NbP [I41md]
functional: PET-MAD-S 1.6+D3(BJ) (machine-learned potential)
unit-cell volume: 125.6 Å³
number of formula units Z: 4

Pb3Si2C3 [Fmm2]
functional: DFT-PBEsol
unit-cell volume (32 atoms): 613.6 Å³

Ba2GaSbO6 [Fm-3m]
functional: r2SCAN+rVV10
unit-cell volume: 518.4 Å³
number of atoms in the cell: 40
volume per atom: 12.96 Å³

As2SSe2 [R-3m]
functional: r2SCAN+D4
unit-cell volume (hexagonal axes, 15 atoms): 333.4 Å³

Pb5Se2Te3 [R-3m]
functional: DFT-r2SCAN
unit-cell volume (hexagonal axes): 978.3 Å³
number of formula units Z: 3

CsLaP4O12 [P21]
functional: RPBE
unit-cell volume (Z = 2): 635.0 Å³
volume per atom: 17.64 Å³

MgNi4As2 [P42/mnm]
functional: DFT-r2SCAN
unit-cell volume: 186.1 Å³
number of atoms in the cell: 14

Li2NdIn [Fm-3m]
functional: SCAN
remark: not the ground state
unit-cell volume: 339.5 Å³
number of formula units Z: 4
volume per atom: 21.22 Å³

Sr4In2Au6SnGe7 [I-42m]
functional: DFT-r2SCAN
unit-cell volume (40 atoms): 901.0 Å³

MgGe3S2Se2 [R-3m]
functional: DFT-r2SCAN
unit-cell volume (hexagonal axes): 495.3 Å³
number of formula units Z: 3

cubic BaZrO3
functional: SG4
unit-cell volume: 73.11 Å³
number of formula units Z: 1

LiBeP [P4/nmm]
functional: DFT-PBEsol
unit-cell volume (6 atoms): 77.54 Å³

NaNbN2 [R-3m]
functional: DFT-r2SCAN
unit-cell volume (hexagonal axes): 142.9 Å³
number of formula units Z: 3
volume per atom: 11.91 Å³

Zr3TiFe2As3 [Amm2]
functional: DFT-PBEsol
unit-cell volume (18 atoms): 283.0 Å³

Hf2Ni2Cu [Immm]
functional: DFT-r2SCAN
unit-cell volume: 150.5 Å³
number of atoms in the cell: 10
volume per atom: 15.05 Å³

BaBiCuS2Se [Cmcm]
functional: DFT-PBEsol
unit-cell volume: 589.1 Å³
number of atoms in the cell: 24
volume per atom: 24.55 Å³